MACE-MPA-0 (machine-learned potential) gives GePt<sub>3</sub>Si (space group Cmcm, orthorhombic) a unit cell volume (Z = 4) of 314.8 Å³ and a volume per atom of 15.74 Å³.
GGA-PBE gives NiPTa (space group Pnma, orthorhombic) a unit cell volume (12 atoms) of 155.6 Å³ and a volume per atom of 12.97 Å³.
PET-OMAD-S (machine-learned potential) predicts that ordered Mg<sub>0.25</sub>Hg<sub>0.75</sub>Te (space group P-43m, cubic) has a unit cell volume (8 atoms) of 274.3 Å³.
PET-OMat-S+D3(BJ) (machine-learned potential) gives ordered AlTe<sub>0.5</sub>Se<sub>0.375</sub>S<sub>0.125</sub> (space group P3m1, trigonal) a unit cell volume (16 atoms) of 431.2 Å³.